First-principles data

Q: What does DFT (r2SCAN) give for L12 NiPd3?
A: The total magnetic moment is 2.02 μB per formula unit.

Q: What does DFT (r2SCAN) give for Sc2MgHf2 in R-3m?
A: The total magnetic moment is 0.00 μB/formula unit.

Task: estimate the r²SCAN+rVV10 result for MnFePt2Ni8 in C2/m (remark: another spin order may be lower).
Answer: magnetic moment per formula unit 13.60 μB

Q: What does DFT (r2SCAN) give for TiMnRh6 in P4/mmm?
A: The magnetic moment per formula unit is 0.00 μB.